[r2SCAN] Ni2PtAu (space group P4/nmm): 3d-projected local density of states at the Fermi level per eV per nickel atom = 1.23, 5d-projected local density of states at the Fermi level per eV per platinum atom = 0.62, 5d-projected local density of states at the Fermi level per eV per gold atom = 0.13